DFT results

[r2SCAN meta-GGA] Hg2ZnS3 in P3m1: ΔH_f = -0.43 eV per atom
[DFT (PBEsol)] W6RuC7 in P-6m2: modulus of rigidity = 267 GPa, elastic modulus = 657 GPa
[r²SCAN+rVV10] Rb3Na3CdI8 in R-3m: convex hull distance ΔE_hull = 34 meV/atom, atomisation energy per atom = 2.64 eV per atom, density = 3.89 g/cm3, ΔE_f with SOC = -1.373 eV per atom
[r2SCAN meta-GGA] Ba2RhPtIn4 in Amm2: principal component of the electric field gradient at the rhodium site = 8.35 ×10²¹ V/m², Rh quadrupolar asymmetry parameter η_Q = 0.05
[r2SCAN meta-GGA] Ba3SrZr2Re2O12 in Pn-3m: B_0 = 179 GPa
[r²SCAN with HSE06 band edges] wurtzite beryllium telluride, Fe_Be defect, optimal growth conditions for forming the defect: energy of formation for net charge +1 with the electron chemical potential at the VBM = 0.53 eV, energy of formation for net charge 0 with the electron chemical potential at the VBM = 0.71 eV, energy of formation for net charge -1 with the electron chemical potential at the VBM = 2.32 eV, energy of formation for net charge -2 with the electron chemical potential at the VBM = 5.97 eV
[r²SCAN+rVV10] Dy4Te3S4 in C2/m: DOS effective mass m_d* of the conduction band = 1.0 m_e, N_C (300 K) = 2.7e+19 cm^-3, energy distance from the lowest conduction band to the next = 0.81 eV, hole mass = 0.72 m_e, m_h* (DOS) = 1.9 m_e, effective density of states in the valence band at 300 K = 6.5e+19 cm^-3
[r²SCAN+rVV10] La4SiAs2 in I-42d, (101) surface, ending in half a plane of As over LaAs: vacuum work function = 3.13 eV
[HSE06+D3(BJ)] WSTe in R3m, +2% biaxial strain in the (0001) plane: calculated energy band gap = 0.57 eV
[r²SCAN+U] CdCoTeO6 in P-31c: volume = 11.7 A^3/atom
[HSE06 + SOC] Ga0.125In0.875As/In0.1875Al0.8125As0.625Sb0.375 interface grown on In0.625Al0.375As(001): ΔE_c (In0.1875Al0.8125As0.625Sb0.375 relative to Ga0.125In0.875As) = 1.15 eV, ΔE_v (Ga0.125In0.875As relative to In0.1875Al0.8125As0.625Sb0.375) = 0.0947 eV, calculated energy gap of Ga0.125In0.875As = 0.362 eV, calculated energy gap of In0.1875Al0.8125As0.625Sb0.375 = 1.60 eV
[r2SCAN meta-GGA] RuIr in Pmmn: principal component of the electric field gradient at the ruthenium site = 0.17 ×10²¹ V/m², Ru quadrupolar asymmetry parameter η_Q = 0.29, Ru NQCC (absolute value) = 1.91 MHz, highest ν_NQR(Ru) = 0.562 MHz